{"formula": "CrPdPt3", "sg": "#12", "xc": "DFT (r2SCAN)", "largest sphere-integrated spin magnetisation [μ_B]": 2.92}
{"formula": "YFe2Si3", "sg": "#63", "xc": "DFT (r2SCAN)", "largest sphere-integrated spin magnetisation [μ_B]": 1.52}
{"formula": "TlZnPdF6", "sg": "#74", "xc": "DFT (r2SCAN)", "largest sphere-integrated spin magnetisation [μ_B]": 0.53, "mean spin-splitting energy over the uppermost 1 eV of the occupied bands [eV]": 0.003, "average spin splitting within 1 eV above the conduction band minimum [eV]": 0.030, "energy of the most stable non-altermagnetic spin configuration with respect to the most stable altermagnetic one [meV per magnetic atom]": -0.1}
{"formula": "PdZrF6", "sg": "#163", "xc": "DFT (r2SCAN)", "largest sphere-integrated spin magnetisation [μ_B]": 1.46}
{"formula": "CrZn7", "sg": "#225", "xc": "DFT (r2SCAN)", "largest sphere-integrated spin magnetisation [μ_B]": 3.15}
{"formula": "CaCuF5", "sg": "#15", "xc": "DFT (r2SCAN)", "largest sphere-integrated spin magnetisation [μ_B]": 1.19, "energy of the most stable non-altermagnetic spin configuration with respect to the most stable altermagnetic one [meV per magnetic atom]": -1.3}
{"formula": "MnAu5Sb", "sg": "#123", "xc": "DFT (r2SCAN)", "largest sphere-integrated spin magnetisation [μ_B]": 4.38}
{"formula": "AgCuCrF6", "sg": "#15", "xc": "r2SCAN+U", "largest sphere-integrated spin magnetisation [μ_B]": 2.40}
{"formula": "K2VTe3", "sg": "#2", "xc": "r2SCAN+rVV10", "largest sphere-integrated spin magnetisation [μ_B]": 0.87}
{"formula": "V2CoGe", "sg": "P21/m", "xc": "DFT (r2SCAN)", "largest sphere-integrated spin magnetisation [μ_B]": 1.43}
{"formula": "InTiVF6", "sg": "#15", "xc": "r2SCAN+U", "largest sphere-integrated spin magnetisation [μ_B]": 2.28}
{"formula": "SrGaOsO5", "sg": "C2/c", "xc": "DFT (r2SCAN)", "largest sphere-integrated spin magnetisation [μ_B]": 1.17, "energy of the most stable non-altermagnetic spin configuration with respect to the most stable altermagnetic one [meV per magnetic atom]": -19}
{"formula": "CaZrCu2", "sg": "#123", "xc": "DFT (r2SCAN)", "largest sphere-integrated spin magnetisation [μ_B]": 0.18}
{"formula": "TlCu(SeO4)(OH)", "sg": "P21/m", "xc": "r2SCAN+U", "largest sphere-integrated spin magnetisation [μ_B]": 0.74, "mean spin-splitting energy over the uppermost 1 eV of the occupied bands [eV]": 0.038, "average spin splitting within 1 eV above the conduction band minimum [eV]": 0.010, "energy of the most stable non-altermagnetic spin configuration with respect to the most stable altermagnetic one [meV per magnetic atom]": -0.2}
{"formula": "Cr2Pd5Pt5", "sg": "#12", "xc": "DFT (r2SCAN)", "largest sphere-integrated spin magnetisation [μ_B]": 3.08}
{"formula": "La3Co2Zn9", "sg": "#71", "xc": "DFT (r2SCAN)", "largest sphere-integrated spin magnetisation [μ_B]": 1.73}
{"formula": "LaCeH2Se2", "sg": "#187", "xc": "DFT (r2SCAN)", "largest sphere-integrated spin magnetisation [μ_B]": 0.93}
{"formula": "Y8Co5", "sg": "#14", "xc": "DFT (r2SCAN)", "largest sphere-integrated spin magnetisation [μ_B]": 1.47, "mean spin-splitting energy over the uppermost 1 eV of the occupied bands [eV]": 0.015, "average spin splitting within 1 eV above the conduction band minimum [eV]": 0.015}
{"formula": "NiCoTe2", "sg": "#115", "xc": "r2SCAN+rVV10", "largest sphere-integrated spin magnetisation [μ_B]": 1.64}
{"formula": "Fe2VS4", "sg": "#2", "xc": "DFT (r2SCAN)", "largest sphere-integrated spin magnetisation [μ_B]": 3.42}
{"formula": "Mn2O(PO4)", "sg": "#2", "xc": "r2SCAN+U", "largest sphere-integrated spin magnetisation [μ_B]": 4.19}
{"formula": "K2PbUS4", "sg": "P2/m", "xc": "r2SCAN+rVV10", "largest sphere-integrated spin magnetisation [μ_B]": 1.92}
{"formula": "Y13Co2", "sg": "#2", "xc": "DFT (r2SCAN)", "largest sphere-integrated spin magnetisation [μ_B]": 0.22}
{"formula": "Ra3MnTa2O9", "sg": "#164", "xc": "r2SCAN+U", "largest sphere-integrated spin magnetisation [μ_B]": 4.30}